| compound | symmetry | method | remark | barrier to splitting gaseous CH4 in r2SCAN [eV] | transition-state energy for splitting CH4 in r2SCAN [eV] |
|---|---|---|---|---|---|
| (1 1 0) MgRhIn4 surface | #140 | r2SCAN | on the first side of (110), next to Rh | 1.25 | 1.25 |